Calculated properties

Crystal	Space group	Case	Method	Remark	Result
PdSb2S4	P2_1/c	holes	r2SCAN + SOC	The undoped crystal's own electrons and holes change the coefficient by 10 μV/K or more up to 10¹⁹ per cm³ at 900 K, and the second set's often at heavier doping and lower temperature too. Those values hang on the gap, and on giving electrons and holes the same relaxation time. r2SCAN usually makes a gap too narrow. HSE06 gives these bands a gap of 1.40 eV	thermopower S with 1e+18 carriers/cm³ at 300 K 439 uV/K; thermopower S with 1e+19 carriers/cm³ at 300 K 246 uV/K; thermopower S with 1e+20 carriers/cm³ at 300 K 88 uV/K; thermopower S with 1e+21 carriers/cm³ at 300 K 22 uV/K
CuInTeS	I2_12_12_1	holes	r2SCAN + SOC	The undoped crystal's own electrons and holes change the coefficient by 10 μV/K or more up to 10¹⁸ per cm³ at 300 K, up to 10¹⁹ at 600 K and up to 10²⁰ at 900 K, and the second set's often at heavier doping and lower temperature too. Those values, of which some even have their sign reversed, hang on the gap, and on giving electrons and holes the same relaxation time. r2SCAN usually makes a gap too narrow. HSE06 gives these bands a gap of 0.71 eV	thermopower S with 1e+18 carriers/cm³ at 300 K 369 uV/K; thermopower S with 1e+19 carriers/cm³ at 300 K 259 uV/K; thermopower S with 1e+20 carriers/cm³ at 300 K 132 uV/K; thermopower S with 1e+21 carriers/cm³ at 300 K 62 uV/K
Cu2In2Te3S	C2	electrons	HSE06 + SOC	-	thermopower S with 1e+18 carriers/cm³ at 300 K -217 uV/K; thermopower S with 1e+19 carriers/cm³ at 300 K -70 uV/K; thermopower S with 1e+20 carriers/cm³ at 300 K -51 uV/K
tungsten nickel boride (W2NiB2)	Immm	holes	r2SCAN + SOC	The undoped crystal's own electrons and holes change the coefficient by 10 μV/K or more up to 10²¹ per cm³ at 300 K, up to 10²¹ at 600 K and up to 10²¹ at 900 K, and the second set's often at heavier doping and lower temperature too. Those values hang on the overlap, and on giving electrons and holes the same relaxation time. r2SCAN can close a real gap. HSE06 gives these bands no gap	thermopower S with 1e+18 carriers/cm³ at 300 K 3 uV/K; thermopower S with 1e+19 carriers/cm³ at 300 K 3 uV/K; thermopower S with 1e+20 carriers/cm³ at 300 K 4 uV/K; thermopower S with 1e+21 carriers/cm³ at 300 K 18 uV/K
K2NaBP2	C2/m	electrons	HSE06 + SOC	-	thermopower S with 1e+18 carriers/cm³ at 300 K -624 uV/K; thermopower S with 1e+19 carriers/cm³ at 300 K -426 uV/K; thermopower S with 1e+20 carriers/cm³ at 300 K -232 uV/K; thermopower S with 1e+21 carriers/cm³ at 300 K -77 uV/K
platinum aluminum tantalum oxide (PtAlTaO6)	P4_2nm	electrons	r2SCAN + SOC	-	thermopower S with 1e+18 carriers/cm³ at 300 K -432 uV/K; thermopower S with 1e+19 carriers/cm³ at 300 K -240 uV/K; thermopower S with 1e+20 carriers/cm³ at 300 K -88 uV/K; thermopower S with 1e+21 carriers/cm³ at 300 K -76 uV/K
Hg3AsS4Cl	P6_3mc	holes	HSE06 + SOC	-	thermopower S with 1e+18 carriers/cm³ at 300 K 664 uV/K; thermopower S with 1e+19 carriers/cm³ at 300 K 466 uV/K; thermopower S with 1e+20 carriers/cm³ at 300 K 267 uV/K
La2Mo2O9	P1	holes	r2SCAN + SOC	-	thermopower S with 1e+18 carriers/cm³ at 300 K 683 uV/K; thermopower S with 1e+19 carriers/cm³ at 300 K 485 uV/K; thermopower S with 1e+20 carriers/cm³ at 300 K 288 uV/K; thermopower S with 1e+21 carriers/cm³ at 300 K 91 uV/K
B3 MgTe	-	holes	r2SCAN + SOC	-	thermopower S with 1e+18 carriers/cm³ at 300 K 553 uV/K; thermopower S with 1e+19 carriers/cm³ at 300 K 356 uV/K; thermopower S with 1e+20 carriers/cm³ at 300 K 172 uV/K; thermopower S with 1e+21 carriers/cm³ at 300 K 55 uV/K
Cs2NaErCl6	Fm-3m	holes	HSE06	-	thermopower S with 1e+18 carriers/cm³ at 300 K 743 uV/K; thermopower S with 1e+19 carriers/cm³ at 300 K 545 uV/K; thermopower S with 1e+20 carriers/cm³ at 300 K 346 uV/K; thermopower S with 1e+21 carriers/cm³ at 300 K 151 uV/K
BaSrMgAsP	Cmc21	holes	r2SCAN + SOC	-	thermopower S with 1e+18 carriers/cm³ at 300 K 451 uV/K; thermopower S with 1e+19 carriers/cm³ at 300 K 263 uV/K; thermopower S with 1e+20 carriers/cm³ at 300 K 132 uV/K; thermopower S with 1e+21 carriers/cm³ at 300 K 52 uV/K
Cs2SiP2	Ibam	holes	HSE06 + SOC	-	thermopower S with 1e+18 carriers/cm³ at 300 K 491 uV/K; thermopower S with 1e+19 carriers/cm³ at 300 K 296 uV/K; thermopower S with 1e+20 carriers/cm³ at 300 K 126 uV/K; thermopower S with 1e+21 carriers/cm³ at 300 K 45 uV/K
Cs2Li2GeO4	P-1	holes	HSE06 + SOC	The holes are so heavy that they may hop rather than move in bands, which the calculation assumes	thermopower S with 1e+18 carriers/cm³ at 300 K 703 uV/K; thermopower S with 1e+19 carriers/cm³ at 300 K 505 uV/K; thermopower S with 1e+20 carriers/cm³ at 300 K 308 uV/K; thermopower S with 1e+21 carriers/cm³ at 300 K 123 uV/K
LiAlMo2O8	P-1	electrons	r2SCAN + SOC	The electrons are so heavy that they may hop rather than move in bands, which the calculation assumes	thermopower S with 1e+18 carriers/cm³ at 300 K -737 uV/K; thermopower S with 1e+19 carriers/cm³ at 300 K -538 uV/K; thermopower S with 1e+20 carriers/cm³ at 300 K -340 uV/K; thermopower S with 1e+21 carriers/cm³ at 300 K -144 uV/K
C18H24CdN10O6	P-1	electrons	HSE06 + SOC	The electrons are so heavy that they may hop rather than move in bands, which the calculation assumes	thermopower S with 1e+18 carriers/cm³ at 300 K -741 uV/K; thermopower S with 1e+19 carriers/cm³ at 300 K -543 uV/K; thermopower S with 1e+20 carriers/cm³ at 300 K -344 uV/K; thermopower S with 1e+21 carriers/cm³ at 300 K -144 uV/K
AgSc(CO3)2	C2/c	holes	HSE06 + SOC	The holes are so heavy that they may hop rather than move in bands, which the calculation assumes	thermopower S with 1e+18 carriers/cm³ at 300 K 781 uV/K; thermopower S with 1e+19 carriers/cm³ at 300 K 583 uV/K; thermopower S with 1e+20 carriers/cm³ at 300 K 384 uV/K; thermopower S with 1e+21 carriers/cm³ at 300 K 186 uV/K
lanthanum yttrium zirconium oxide (La3YZr4O14)	R-3m	holes	HSE06 + SOC	-	thermopower S with 1e+18 carriers/cm³ at 300 K 723 uV/K; thermopower S with 1e+19 carriers/cm³ at 300 K 525 uV/K; thermopower S with 1e+20 carriers/cm³ at 300 K 330 uV/K; thermopower S with 1e+21 carriers/cm³ at 300 K 146 uV/K
pyrite-type PdN2	Pa-3	holes	r2SCAN + SOC	The undoped crystal's own electrons and holes change the coefficient by 10 μV/K or more up to 10²⁰ per cm³ at 300 K, up to 10²¹ at 600 K and up to 10²¹ at 900 K, and the second set's often at heavier doping and lower temperature too. Those values hang on the gap, and on giving electrons and holes the same relaxation time. r2SCAN usually makes a gap too narrow. HSE06 gives these bands a gap of 0.16 eV	thermopower S with 1e+18 carriers/cm³ at 300 K 14 uV/K; thermopower S with 1e+19 carriers/cm³ at 300 K 31 uV/K; thermopower S with 1e+20 carriers/cm³ at 300 K 126 uV/K; thermopower S with 1e+21 carriers/cm³ at 300 K 75 uV/K
yttrium cadmium germanide (Y2CdGe2)	P4/mbm	electrons	r2SCAN + SOC	The undoped crystal's own electrons and holes change the coefficient by 10 μV/K or more up to 10²¹ per cm³ at 300 K, up to 10²¹ at 600 K and up to 10²¹ at 900 K, and the second set's often at heavier doping and lower temperature too. Those values, of which some even have their sign reversed, hang on the overlap, and on giving electrons and holes the same relaxation time. r2SCAN can close a real gap. HSE06 gives these bands no gap	thermopower S with 1e+18 carriers/cm³ at 300 K -1 uV/K; thermopower S with 1e+19 carriers/cm³ at 300 K -1 uV/K; thermopower S with 1e+20 carriers/cm³ at 300 K -1 uV/K; thermopower S with 1e+21 carriers/cm³ at 300 K 1 uV/K
La3Ga5SiO14	P3	electrons	r2SCAN + SOC	-	thermopower S with 1e+18 carriers/cm³ at 300 K -387 uV/K; thermopower S with 1e+19 carriers/cm³ at 300 K -198 uV/K; thermopower S with 1e+20 carriers/cm³ at 300 K -61 uV/K
Na3MoO3N	Pmn2_1	electrons	HSE06 + SOC	-	thermopower S with 1e+18 carriers/cm³ at 300 K -528 uV/K; thermopower S with 1e+19 carriers/cm³ at 300 K -332 uV/K; thermopower S with 1e+20 carriers/cm³ at 300 K -157 uV/K; thermopower S with 1e+21 carriers/cm³ at 300 K -87 uV/K
CaZrSi2O7	C2	holes	r2SCAN + SOC	-	thermopower S with 1e+18 carriers/cm³ at 300 K 711 uV/K; thermopower S with 1e+19 carriers/cm³ at 300 K 513 uV/K; thermopower S with 1e+20 carriers/cm³ at 300 K 318 uV/K; thermopower S with 1e+21 carriers/cm³ at 300 K 142 uV/K
Pt(SO4)2	C2/m	electrons	HSE06 + SOC	-	thermopower S with 1e+18 carriers/cm³ at 300 K -636 uV/K; thermopower S with 1e+19 carriers/cm³ at 300 K -439 uV/K; thermopower S with 1e+20 carriers/cm³ at 300 K -248 uV/K; thermopower S with 1e+21 carriers/cm³ at 300 K -97 uV/K
HfSnSi2O7	C2	electrons	HSE06 + SOC	-	thermopower S with 1e+18 carriers/cm³ at 300 K -533 uV/K; thermopower S with 1e+19 carriers/cm³ at 300 K -336 uV/K; thermopower S with 1e+20 carriers/cm³ at 300 K -154 uV/K; thermopower S with 1e+21 carriers/cm³ at 300 K -43 uV/K